compound, symmetry, system, functional, result
TiSiO4, I41/a, -, PBEsol, lowest optical phonon frequency at Γ (imaginary shown as negative) 225.6 cm^-1
La2MgAlSe5, "Cmc2_1, no. 36", -, r2SCAN+rVV10, magnesium electric field gradient (Vzz) 0.27 ×10²¹ V/m²; EFG asymmetry parameter η at the Mg site 0.23; absolute value of eQV_zz/h at the magnesium nucleus 1.30 MHz; highest zero-field quadrupole resonance frequency of the Mg nuclei 0.386 MHz; aluminum electric field gradient (Vzz) -0.84 ×10²¹ V/m²; EFG asymmetry parameter η at the Al site 0.74
K2TiNbO6, "P4mm, no. 99", -, r2SCAN-L, D(E) averaged from about 0.4 eV below to about 0.4 eV above EF 0.484 states/eV per atom; largest local magnetic moment (spin contribution) 0.002 μ_B
alpha-AgI3O8, -, Cu_i center, HSE06, (+/2+) CTL above the VBM 0.68 eV; (+/2+) CTL below the CBM 3.04 eV; (−/+) CTL above the VBM 2.11 eV; (−/+) CTL below the CBM 1.61 eV
Hf4IrAu, "P4/mmm, no. 123", -, PET-OMat-S (machine-learned potential), lowest optical phonon frequency at Γ (imaginary shown as negative) 61.39 cm^-1
YCuSnS3, "Cmcm, no. 63", -, r²SCAN, E_hull 50 meV per atom; atomization energy per atom 4.54 eV/atom; density 4.79 g/cm³; formation energy with SOC -1.180 eV/atom
La5Ir3, P4/ncc, -, r²SCAN, PDOS(EF) of lanthanum 5d orbitals per eV per atom of La 0.87; PDOS(EF) of lanthanum 4f orbitals per eV per atom of La 0.089; PDOS(EF) of iridium 5d orbitals per eV per atom of Ir 0.25
Ruddlesden–Popper Sr3Ru2O7, "Ccce, no. 68", -, r²SCAN, formation energy -2.23 eV/atom